DFT results

haydeeite (Cu3Mg(OH)6Cl2) by r2SCAN+rVV10 -> cell volume 190.1 Å³, number of atoms in the cell 18
As4 La3 Sc1 in P-3m1 by r2SCAN+rVV10 -> cell volume (Z = 9) 1948 Å³